Simulation summary

Within PET-OMat-S (machine-learned potential), Hg$_2$Zn$_2$S$_2$TeSe in Pm, monoclinic is found to have a cell volume of 213.5 Å³, a number of formula units Z of 1 and a volume per atom of 26.69 Å³.
Cu$_4$SrAs$_2$ in R-3m, rhombohedral was studied in DFT (PBE), where its cell volume (hexagonal axes, 21 atoms) equals 362.9 Å³.
Bi$_2$Sr$_2$O$_2$Se$_3$ in C2/m, monoclinic was studied in PET-OMAD-S (machine-learned potential), where its cell volume (Z = 2) equals 430.4 Å³.
Ca4In in I4/m was studied in DFT-LDA, where its cell volume equals 340.2 Å³, its number of formula units Z equals 2 and its volume per atom equals 34.02 Å³.
Within DFT (PBEsol), GaAgSe$_2$ in Ama2, orthorhombic is found to have a cell volume of 787.3 Å³ and a number of formula units Z of 8.
Al$_2$AgLi$_2$ in R-3m, rhombohedral was studied in r2SCAN meta-GGA, where its cell volume (hexagonal axes, Z = 3) equals 227.8 Å³ and its volume per atom equals 15.19 Å³.
Pt4Ag3 in I4/mmm was studied in SevenNet-l3i5 (machine-learned potential), where its cell volume (14 atoms) equals 231.5 Å³.
Within r2SCAN meta-GGA, KSbCuO$_3$ in Imm2, orthorhombic is found to have a cell volume of 167.7 Å³ and a number of atoms in the cell of 12.
Within r2SCAN meta-GGA, TiSr$_7$N$_6$ in Pbcn, orthorhombic is found to have a cell volume of 1070 Å³ and a number of atoms in the cell of 56.
Within r2SCAN meta-GGA, ZnPtZr$_4$ in I422, tetragonal is found to have a cell volume (12 atoms) of 241.3 Å³.
HgSrF$_4$ in P4/mmm, tetragonal was studied in SevenNet-0 (machine-learned potential), where its cell volume equals 95.84 Å³, its number of atoms in the cell equals 6 and its volume per atom equals 15.97 Å³.
rutile TiO$_2$ was studied in MACE-MPA-0+D3(BJ) (machine-learned potential), where its cell volume (6 atoms) equals 62.86 Å³ and its volume per atom equals 10.48 Å³.
normal spinel TiMg$_2$O$_4$ was studied in PET-OMAD-S (machine-learned potential), where its cell volume (Z = 8) equals 588.5 Å³.
Cu$_5$Ba$_3$O$_{10}$ in P-1, triclinic was studied in r2SCAN meta-GGA, where its cell volume (18 atoms) equals 277.7 Å³.
δ-VN was studied in DFT-LDA, where its cell volume equals 66.09 Å³ and its number of atoms in the cell equals 8.
Within DFT (PBEsol), ordered Cd$_{0.5}$Zn$_{0.5}$O in P3m1, trigonal is found to have a cell volume (8 atoms) of 111.6 Å³.
Within EAM (force field), Ni$_2$PtFe in F-43m, cubic is found to have a cell volume of 184.8 Å³ and a number of atoms in the cell of 16.
Within PET-OMAD-S (machine-learned potential), Mo3IrPtAl3 in P3 is found to have a cell volume (Z = 3) of 354.8 Å³ and a volume per atom of 14.78 Å³.
Within r2SCAN meta-GGA, Mo$_2$SiO$_6$ in C2/m, monoclinic is found to have a cell volume (18 atoms) of 170.8 Å³.
SnGe$_8$ in P-3, trigonal was studied in r²SCAN+rVV10, where its cell volume (Z = 2) equals 428.9 Å³ and its volume per atom equals 23.83 Å³.
Within optB86b-vdW, RbRhP in P4/nmm is found to have a cell volume (Z = 2) of 168.6 Å³.
Within r2SCAN meta-GGA, SnPd$_6$Hf in P4/mmm, tetragonal is found to have a cell volume of 127.2 Å³ and a number of atoms in the cell of 8.
Sc3Fe2Au in P4/mmm was studied in DFT (PBEsol), where its cell volume equals 94.98 Å³ and its number of formula units Z equals 1.
Within DFT (PBEsol), Cu$_3$Li$_5$ in P4/mmm, tetragonal (remark: doubtful: two programs disagree under PBEsol) is found to have a cell volume of 109.0 Å³, a number of atoms in the cell of 8 and a volume per atom of 13.62 Å³.